According to G₀W₀@r2SCAN, Ba2MgTeO6 (Fm-3m, #225) (start: r²SCAN) has a minimum direct gap from r²SCAN-based G₀W₀ of 4.74 eV and an energy difference between the lowest direct and fundamental quasiparticle gaps (G₀W₀, r²SCAN starting point) of 0.00 eV.

According to G₀W₀@r2SCAN, DyAgO2 (R-3m) (remark: 4f levels left out) has a minimum direct gap from r²SCAN-based G₀W₀ of 4.62 eV and an energy difference between the lowest direct and fundamental quasiparticle gaps (G₀W₀, r²SCAN starting point) of 0.40 eV.